formula; space group; system; functional; result
RuRh5; Cmmm, no. 65; -; DFT (r2SCAN); resistivity–mean free path product along the worst axis 6.52 ×10⁻¹⁶ Ω m²
BaZnAsF; P4/nmm, no. 129; -; DFT (r2SCAN); atomic volume 22 Å^3/atom
V2Ru2Ge; R-3m, no. 166; 99Ru Mössbauer spectrum; DFT (r2SCAN); "δIS (Ru, rel. to Ru metal) -0.22 mm/s; nuclear quadrupole coupling constant of ruthenium -0.24 mm/s; Vzz at the Ru nucleus -3.07 ×10²¹ V/m²; (Vxx − Vyy)/Vzz at the Ru site 0.00"
Sr4Zn3Ge; Pmm2, no. 25; neutral missing zinc atom (v_Zn) (site 1 of 3), 32-atom simulation cell; DFT (r2SCAN); "average outward movement of the atoms coordinating the defect site 0.169 Å; largest host-atom relaxation distance 0.172 Å"